Calculated properties

Fe₃CoB₄ (iron cobalt boride) in Pm, monoclinic by r2SCAN meta-GGA => d ln M/d ln V 2.15, bulk modulus B 235 GPa